Calculations on BaNbVO6 in P3, trigonal with r2SCAN yield a bulk modulus of 87 GPa. Calculations on NaTlCdSe2 in C2/m with PET-OMAD-S (machine-learned potential) yield a lowest optical phonon frequency at Γ (imaginary shown as negative) of 28.03 cm⁻¹. With r2SCAN+rVV10, we obtain for DySI in Pmmn, orthorhombic (at a temperature of 300 K) a median heat-carrier speed in the most thermally conductive direction of 1.3 km s⁻¹ and a median phonon scattering time for heat-carrying modes in the direction of best heat conduction of 9.2 ps. Calculations on Ag3Au in Pmmm, orthorhombic with r2SCAN yield an orbital-resolved DOS at EF for Ag 4d (eV⁻¹ per Ag atom) of 0.039 and an orbital-resolved DOS at EF for Au 5d (eV⁻¹ per Au atom) of 0.079.